1. hexagonal BaSn5(11-20) surface in #191, terminated by BaSn5 over BaSn5: DFT-r2SCAN outer atoms move out from slab middle (Ba) -0.25 Å
2. hexagonal CsTh6Al7Si11 in #187: DFT-r2SCAN calculated band gap 0.0 eV